At the r2SCAN+rVV10 level, HfHSeBr in R3m shows an E_hull of 0.0 meV per atom, an E_coh of 4.57 eV per atom, a D_calc of 7.50 g cm⁻³ and a formation energy E_f calculated with spin–orbit coupling (SOC) of -1.267 eV per atom.
At the TM level, the (110) facet of La₅SiTe₄ in I4/m (14.2 Å film) shows a computed bandgap of 0.00 eV.
According to r2SCAN with HSE06's shift, scandium tantalum zirconium oxide glass (Sc₀.₃₈Ta₀.₃₄Zr₀.₂₈O₁.₉₈) (remark: a learned potential made the glass) has a computed Tauc band gap of 4.905 eV and a refractive index at 633 nm of 2.149.
At the r²SCAN level, Ag4ZnIn in P4/mmm shows an average QTAIM atomic volume of Ag of 18.2 Å3, an average QTAIM atomic volume of Zn of 13.2 Å3 and an average QTAIM atomic volume of In of 19.6 Å3.
According to r2SCAN+rVV10, Fm-3m Co(100) on Amm2 BaTiO3(100) has a shortest distance across the interface of 1.96 Å and an interfacial dipole energy of -0.15 eV.
At the r2SCAN+rVV10 shifted to the HSE06 gap level, C5H5Br2N3 in Pbcn shows a n (E ∥ a, λ = 589 nm) of 1.98, a nb(589 nm) of 2.00 and an index of refraction for c-polarized light (589 nm) of 1.97.
According to HSE06 + spin-orbit coupling, CB electrons in Sr₂SnSeS₃ in Ama2 has an absolute Seebeck coefficient S(T = 300 K) at doping level N = 1e+18 cm⁻³ of -377 uV/K, an absolute Seebeck coefficient S(T = 300 K) at doping level N = 1e+19 cm⁻³ of -190 uV/K, an absolute Seebeck coefficient S(T = 300 K) at doping level N = 1e+20 cm⁻³ of -63 uV/K and an absolute Seebeck coefficient S(T = 300 K) at doping level N = 1e+21 cm⁻³ of -41 uV/K.
At the r²SCAN level, BiScS₃ in R3c shows a maximum e33 over all directions of 1.93 C/m2, a maximum d33 over all directions of 23.8 pC/N, a largest shear piezoelectric modulus d of 40.1 pC/N, a hydrostatic charge coefficient dh (absolute value) of 23.3 pC/N, a max. longitudinal piezo voltage constant g of 59.0 mV m/N and a maximum k_t² of 9.7 %.
At the r²SCAN level, ZrAl₄C₄ in P-3m1 shows a ΔHf of -0.39 eV per atom.
At the r²SCAN level, Ti₂V₅Mo₄ in C2/m (remark: metallic, and in good metals electrons carry most of the heat) shows a B/G ratio of 4.97, a vl of 5.68 km/s, a transverse elastic wave velocity vt of 2.26 km/s, a vm of 2.56 km/s, a Debye temperature TD of 312 K and a minimal lattice thermal conductivity (k_min) of 0.95 W/m-K.
At the r2SCAN+rVV10 level, K2SnTe3 in Cmce shows a density of states effective mass for electrons of 0.60 m_e, an effective conduction band density of states (300 K) of 1.2e+19 per cm³, an energy of the next conduction band above the lowest one of 0.41 eV, a hole effective mass mh* of 1.5 m_e, a mdh* of 4.3 m_e and a NV (300 K) of 2.2e+20 per cm³.
At the r²SCAN level, MgBe₂Zn₂Te₅ in R3m shows a lowest optical phonon frequency at Γ (imaginary shown as negative) of 29.13 cm-1, a Tr(κL)/3 at 300 K of 11.77 W/m-K, an in-plane (⊥ c) lattice thermal conductivity at 300 K of 14.00 W/m-K and an orientation-averaged phonon thermal conductivity at 300 K for isotopically pure material of 12.47 W/m-K.
According to HSE, B2 RhIn (+1.6% biaxial strain in the (110) plane) (remark: without LO-TO splitting) has a maximum zone-center phonon frequency (no LO-TO splitting) of 183 cm-1.
At the r²SCAN level, Nb₂CoAs in P2₁/m shows a computed bandgap of 0.00 eV.
At the r2SCAN+U level, CsBaPuCl₆ in P-31c shows an average QTAIM atomic volume of Cs of 40.5 Å3, an average QTAIM atomic volume of Ba of 28.4 Å3, an average QTAIM atomic volume of Pu of 20.6 Å3 and an average QTAIM atomic volume of Cl of 37.5 Å3.
According to r²SCAN, SrRu₂Ga₅ in Immm has a mean net atomic charge of Sr from Bader analysis of 1.37 e, a mean net atomic charge of Ru from Bader analysis of -0.97 e and a mean net atomic charge of Ga from Bader analysis of 0.11 e.
At the HSE06 + spin-orbit coupling level, hole transport in NiAs-type MgTe in P6₃/mmc shows an absolute Seebeck coefficient S(T = 300 K) at doping level N = 1e+18 cm⁻³ of 465 uV/K, an absolute Seebeck coefficient S(T = 300 K) at doping level N = 1e+19 cm⁻³ of 272 uV/K, an absolute Seebeck coefficient S(T = 300 K) at doping level N = 1e+20 cm⁻³ of 114 uV/K and an absolute Seebeck coefficient S(T = 300 K) at doping level N = 1e+21 cm⁻³ of 39 uV/K.
At the r²SCAN level, Y₃Ru₂Ga in P4/mmm shows a mean net atomic charge of Y from Bader analysis of 1.52 e, a mean net atomic charge of Ru from Bader analysis of -1.67 e and a mean net atomic charge of Ga from Bader analysis of -1.20 e.
At the r2SCAN + spin-orbit coupling level, CsSeO₂Cl in P2₁/m shows a spin splitting of the valence band of 0.00 meV, a k-linear spin-splitting coefficient of the valence band of 0.00 eV Å, a spin splitting ΔCB of 0.00 meV and a conduction-band spin-splitting coefficient α of 0.00 eV Å.
At the r2SCAN+rVV10 shifted to the HSE06 gap level, C₁₀H₁₂N₂O₃S in P-1 shows an absorption threshold for vertical transitions at α = 1 μm⁻¹ of 3.24 eV, a computed excess of the optical onset over the energy gap of 0.06 eV, an absorption threshold for vertical transitions at α = 10 μm⁻¹ of 3.24 eV, a direct contribution to the absorption coefficient at 589 nm of 0.00 per μm and an ideal solar cell efficiency η (thickness L = 0.5 μm, direct absorption) of 2.5 %.
According to r²SCAN, BaIrAl₃ in Pm-3m has a PDOS(EF) of barium 5d orbitals per eV per atom of Ba of 0.30, a PDOS(EF) of iridium 5d orbitals per eV per atom of Ir of 0.20 and a PDOS(EF) of aluminum 3p orbitals per eV per atom of Al of 0.10.
According to r²SCAN, Sr₂Pt₄GaSn₃ in P-4m2 has a L* value of 83, a redness (a*) of -2, a yellowness (b*) of 11 and a CIELAB chroma C* of 12.
According to r2SCAN + spin-orbit coupling, hole transport in LiSi₂B in P4₂/nmc has an absolute Seebeck coefficient S(T = 300 K) at doping level N = 1e+18 cm⁻³ of 330 uV/K, an absolute Seebeck coefficient S(T = 300 K) at doping level N = 1e+19 cm⁻³ of 149 uV/K, an absolute Seebeck coefficient S(T = 300 K) at doping level N = 1e+20 cm⁻³ of 45 uV/K and an absolute Seebeck coefficient S(T = 300 K) at doping level N = 1e+21 cm⁻³ of 72 uV/K.
According to r²SCAN, Y₂ZrRu in Imm2 has a dNN(Zr–Ru) of 2.59 Å and a dNN(Y–Ru) of 2.89 Å.
At the r²SCAN level, Hf₂Co₂Ir₂GaAl in P-4m2 shows a 5d orbital population per Hf atom (occupied states) of 3.1, an occupied Hf 5d band center relative to the Fermi level of -3.25 eV, a 3d orbital population per Co atom (occupied states) of 7.8, an occupied Co 3d band center relative to the Fermi level of -2.20 eV, a 5d orbital population per Ir atom (occupied states) of 8.0 and an occupied Ir 5d band center relative to the Fermi level of -3.40 eV.
According to r²SCAN, Ho₄RhGa₁₂ in Im-3m has a shear modulus μ of 59 GPa and a modulus of elasticity of 146 GPa.
At the r²SCAN level, RuGa₂ in Fddd (+2.25% biaxial strain in the (001) plane, other dimensions held) shows an E_strained − E_unstrained of 14.99 meV per atom and a mean in-plane stress (negative in compression) of 7.485 GPa.
According to r²SCAN, TiMnNiGa in F-43m has a volume of 13.3 Å³/atom.
At the r²SCAN level, Fe5Ge2 in C2/m shows a volume of 12.5 Å³/atom.
At the r²SCAN level, FeIr₅ in Cmmm shows a stiffness matrix element C11 of 524 GPa, a stiffness matrix element C12 of 221 GPa, a stiffness matrix element C13 of 247 GPa, a stiffness matrix element C22 of 510 GPa, a stiffness matrix element C23 of 226 GPa and a stiffness matrix element C33 of 521 GPa.
At the r²SCAN level, the (100) facet of Nb₂FeB₂ in P4/mbm (half a layer of Fe termination above B) shows an average surface stress (fxx + fyy)/2 (positive in tension) of 2.3 N/m.
At the r²SCAN level, the (001) facet of LiCaSbSiO₆ in P4₂/n shows a specific surface energy of 1.65 J/m^2.